TiCrN2 in R-3m, no. 166 by DFT (PBEsol) → cell volume V (hexagonal axes) 106.3 Å³, number of atoms in the cell 12
Mn5Ge3 in Im-3m, no. 229 by PET-OMat-S (machine-learned potential) → cell volume V (16 atoms) 193.2 Å³, volume per atom 12.07 Å³
Ni3CuAl4 in P4/mmm, no. 123 by HSE06 hybrid DFT → cell volume V (Z = 1) 96.89 Å³, volume per atom 12.11 Å³
GeSiC in Ima2, no. 46 by DFT (PBEsol) → cell volume V 162.0 Å³, number of atoms in the cell 12
PbTiSe3 in R3m by DFT-LDA → cell volume V (hexagonal axes, Z = 3) 347.6 Å³
Cu2AuTe6 in P-31m, no. 162 by r2SCAN meta-GGA → cell volume V (9 atoms) 221.1 Å³, volume per atom 24.56 Å³
BaSrGe2O6 in Fm-3m by r2SCAN meta-GGA → cell volume V 462.4 Å³, number of atoms in the cell 40, volume per atom 11.56 Å³
Sc2AuIn in P4/mmm by DFT (PBEsol) → cell volume V 81.48 Å³, number of atoms in the cell 4
SnSiC in P-3m1, no. 164 by MS1 → cell volume V (6 atoms) 108.0 Å³
ZnInAsS in R3m by r²SCAN+rVV10 → cell volume V (hexagonal axes) 287.9 Å³, number of atoms in the cell 12, volume per atom 23.99 Å³
HfNi4Li in F-43m, no. 216 by HISS+SOC → cell volume V 296.7 Å³, number of formula units Z 4
ordered Ca2Cu4Si0.5Ge0.5As3 in I-42m, no. 121 by HSE06 hybrid DFT → cell volume V 702.0 Å³, number of atoms in the cell 40
Ta2WNb3C3N3 in P31m, no. 157 by r2SCAN meta-GGA → cell volume V 129.0 Å³, number of formula units Z 1
NiMo2O6 in P42/mnm by r²SCAN+U → cell volume V 192.6 Å³, number of atoms in the cell 18
Ba3ZrTi2O9 in P4/mmm, no. 123 by PET-OMAD-S (machine-learned potential) → cell volume V 199.2 Å³, number of atoms in the cell 15
La2W3O12 in C2/c, no. 15 by r2SCAN meta-GGA → cell volume V 1034 Å³, number of formula units Z 4
ε-Ti2N by DFT-LDA → cell volume V (6 atoms) 70.77 Å³
Mn3Si2O5(OH)4 in P31m, no. 157 by r²SCAN+U+rVV10 → cell volume V 187.4 Å³, number of formula units Z 1
TiNi2Be in Fm-3m, no. 225 by DFT (PBE) → cell volume V 182.7 Å³, number of atoms in the cell 16, volume per atom 11.42 Å³
CSi3 in Cm, no. 8 by r2SCAN meta-GGA → cell volume V 232.5 Å³, number of formula units Z 4, volume per atom 14.53 Å³
VMoAs2 in P-3m1, no. 164 by MACE-MPA-0 (machine-learned potential) → cell volume V 62.57 Å³, number of formula units Z 1
FeCoPt4Ni2 in I4/mmm, no. 139 by EAM (force field) → cell volume V (16 atoms) 203.6 Å³
Mo4S3Se4Te in Cm by r²SCAN+D3(BJ) → cell volume V 482.2 Å³, number of formula units Z 2
Rb2K4Mg3Si3Te6Se6 in Cmm2, no. 35 by r²SCAN+rVV10 → cell volume V (96 atoms) 2869 Å³